PBEsol run on InBSb2 (P3m1, #156) finished: cell volume (4 atoms) = 100.8 Å³, volume per atom = 25.21 Å³
r2SCAN run on Sn8AuLa4 (Pmm2, #25) finished: cell volume (Z = 1) = 377.8 Å³
LDA run on CsY2RbS4 (P-6m2, #187) finished: volume of the conventional unit cell = 209.2 Å³, number of formula units Z = 1
r2SCAN run on In3Li2 (P-3m1, #164) finished: unit-cell volume (5 atoms) = 106.2 Å³, volume per atom = 21.24 Å³
MACE-MPA-0 (machine-learned potential) run on BaTiTe3 (P63/mmc) finished: cell volume = 318.4 Å³, number of atoms in the cell = 10, volume per atom = 31.84 Å³
r2SCAN run on Zn3Se2Te (Cc, #9) finished: unit cell volume = 589.7 Å³, number of atoms in the cell = 24
revPBE run on NbRuBa2O6 (Fm-3m, #225) finished: unit cell volume (Z = 4) = 552.2 Å³
r²SCAN+rVV10 run on V2P3 (Cmcm, #63) finished: unit-cell volume (Z = 4) = 276.2 Å³, volume per atom = 13.81 Å³
PBEsol run on Sc3YAl2N6 (P-3m1) finished: unit cell volume = 128.8 Å³, number of atoms in the cell = 12
PBE run on CdTe finished: volume of the unit cell = 286.9 Å³, number of formula units Z = 4, volume per atom = 35.86 Å³
PBEsol run on TiCo2Al3 (P4/mmm) finished: conventional cell volume = 76.39 Å³, number of atoms in the cell = 6
PET-OMat-S (machine-learned potential) run on NiSi (Pmmn, #59) finished: volume of the unit cell (4 atoms) = 46.26 Å³
HSE06 run on Ge2Sn3 (R3m, #160) finished: unit-cell volume (hexagonal axes) = 900.7 Å³, number of atoms in the cell = 30
r2SCAN run on MgI2 (P4_2/mnm, #136) finished: unit cell volume (Z = 2) = 212.2 Å³
r²SCANh run on orthorhombic GaLuO3 finished: unit cell volume = 211.8 Å³, number of formula units Z = 4
r2SCAN run on MgMnS2 (R-3m) finished: volume of the conventional unit cell (hexagonal axes, 12 atoms) = 211.7 Å³
r2SCAN run on Sn2Pb2Au (Ccc2, #37) finished: unit cell volume = 549.0 Å³, number of atoms in the cell = 20
r2SCAN run on Be2SiCN4 (I-4, #82) finished: unit-cell volume = 115.9 Å³, number of formula units Z = 2
HSE06 run on Pb2STe (R-3m, #166) finished: conventional cell volume (hexagonal axes) = 728.2 Å³, number of formula units Z = 6
r2SCAN run on CuCoZr2Ge2 (I-42d, #122) finished: cell volume V (24 atoms) = 408.2 Å³
r²SCAN+rVV10 run on Ga2Ca6As2Se5 (R3m, #160) finished: volume of the conventional unit cell (hexagonal axes) = 1117 Å³, number of atoms in the cell = 45, volume per atom = 24.83 Å³
r2SCAN run on Sc2Hf4TaN8 (I4/mmm) finished: conventional cell volume (Z = 2) = 359.1 Å³
r²SCAN+rVV10 run on SnCoF6 (R-3, #148) finished: unit cell volume (hexagonal axes, Z = 3) = 305.0 Å³
LDA+SOC run on AuAgCs2S2 (P-6m2, #187) finished: volume of the unit cell = 160.9 Å³, number of formula units Z = 1